First-principles data

| Crystal | Space group | Functional | Result |
|---|---|---|---|
| potassium methanoate | Cmcm | DFT (r2SCAN) | occupation n_2p per O atom 4.8; O 2p-band center vs. VBM (occupied states) -2.48 eV |
| SnRu2U2 | P4/mbm | DFT (r2SCAN) | occupation n_5s per Sn atom 1.2; occupied Sn 5s band center relative to the Fermi level -7.75 eV; occupation n_5p per Sn atom 2.4; occupied Sn 5p band center relative to the Fermi level -2.98 eV |
| Li4GeV2SiO10 | P-4m2 | r2SCAN+U | occupation n_4s per Ge atom 0.5; Ge 4s-band center vs. VBM (occupied states) -8.47 eV; occupation n_4p per Ge atom 1.0; Ge 4p-band center vs. VBM (occupied states) -5.56 eV; occupation n_3d per V atom 3.0; V 3d-band center vs. VBM (occupied states) -3.56 eV |
| RhFe2Sc8 | C2/m | DFT (r2SCAN) | occupation n_3d per Sc atom 1.9; occupied Sc 3d band center relative to the Fermi level -1.48 eV; occupation n_3d per Fe atom 6.9; occupied Fe 3d band center relative to the Fermi level -1.97 eV; occupation n_4d per Rh atom 8.5; occupied Rh 4d band center relative to the Fermi level -2.79 eV |
| RhCrNb6 | I4/mmm | DFT (r2SCAN) | occupation n_4d per Nb atom 4.2; occupied Nb 4d band center relative to the Fermi level -2.10 eV; occupation n_3d per Cr atom 5.2; occupied Cr 3d band center relative to the Fermi level -1.39 eV; occupation n_4d per Rh atom 8.1; occupied Rh 4d band center relative to the Fermi level -3.61 eV |
| BeLiRbF4 | P63 | DFT (r2SCAN) | occupation n_4p per Rb atom 5.9; Rb 4p-band center vs. VBM (occupied states) -6.46 eV; occupation n_2p per F atom 5.7; F 2p-band center vs. VBM (occupied states) -1.19 eV |
| C15H13ClN2O2 | Cc | r2SCAN+rVV10 | occupation n_2p per C atom 2.7; C 2p-band center vs. VBM (occupied states) -5.12 eV; occupation n_1s per H atom 0.6; H 1s-band center vs. VBM (occupied states) -6.05 eV; occupation n_2p per O atom 4.7; O 2p-band center vs. VBM (occupied states) -4.43 eV |
| Sn3PtCa | I4mm | DFT (r2SCAN) | occupation n_5d per Pt atom 9.1; occupied Pt 5d band center relative to the Fermi level -3.94 eV; occupation n_5s per Sn atom 1.5; occupied Sn 5s band center relative to the Fermi level -7.51 eV; occupation n_5p per Sn atom 2.8; occupied Sn 5p band center relative to the Fermi level -3.46 eV |
| Ca8AsP5 | I-4 | DFT (r2SCAN) | occupation n_4s per As atom 1.8; occupied As 4s band center relative to the Fermi level -9.43 eV; occupation n_4p per As atom 4.7; occupied As 4p band center relative to the Fermi level -1.19 eV; occupation n_3p per P atom 4.8; occupied P 3p band center relative to the Fermi level -1.15 eV |
| Pt4Ca2Ge3Si | P-4m2 | DFT (r2SCAN) | occupation n_5d per Pt atom 9.0; occupied Pt 5d band center relative to the Fermi level -4.08 eV; occupation n_4s per Ge atom 1.5; occupied Ge 4s band center relative to the Fermi level -9.33 eV; occupation n_4p per Ge atom 3.1; occupied Ge 4p band center relative to the Fermi level -3.99 eV |
| Pt6TaMg | P4/mmm | DFT (r2SCAN) | occupation n_5d per Ta atom 3.8; occupied Ta 5d band center relative to the Fermi level -4.10 eV; occupation n_5d per Pt atom 9.0; occupied Pt 5d band center relative to the Fermi level -3.66 eV |
| In3Ce | Pm-3m | DFT (r2SCAN) | occupation n_5p per In atom 1.8; occupied In 5p band center relative to the Fermi level -2.58 eV |
| C16H10F4O2S2 | C2/c | r2SCAN+rVV10 | occupation n_3p per S atom 3.7; S 3p-band center vs. VBM (occupied states) -3.41 eV; occupation n_2p per F atom 5.2; F 2p-band center vs. VBM (occupied states) -5.89 eV |
| KLiThS3 | Cmcm | r2SCAN+rVV10 | occupation n_3p per K atom 6.0; K 3p-band center vs. VBM (occupied states) -12.44 eV; occupation n_6d per Th atom 2.3; occupation n_5f per Th atom 0.7; Th 5f-band center vs. VBM (occupied states) -0.72 eV; occupation n_3p per S atom 4.9 |
| YBiO3 | C2/m | DFT (r2SCAN) | occupation n_2p per O atom 5.0; O 2p-band center vs. VBM (occupied states) -2.32 eV |
| NiScLiSi | F-43m | DFT (r2SCAN) | occupation n_3d per Sc atom 2.1; Sc 3d-band center vs. VBM (occupied states) -2.02 eV; occupation n_3d per Ni atom 8.9; Ni 3d-band center vs. VBM (occupied states) -2.05 eV; occupation n_3p per Si atom 3.6; Si 3p-band center vs. VBM (occupied states) -2.97 eV |